{"compound": "Co₂NiSe₆", "space_group": "C2/m, #12", "method": "r²SCAN+rVV10", "layer work function [eV]": 5.67, "layer thickness between outermost nuclei [Å]": 2.73, "layer spacing in the crystal [Å]": 5.23, "shortest contact between layers [Å]": 2.97}